Calculated properties

## FeHf₂Ge (space group No. 63)
DFT (PBEsol) results
cell volume: 261.9 Å³
number of atoms in the cell: 16
volume per atom: 16.37 Å³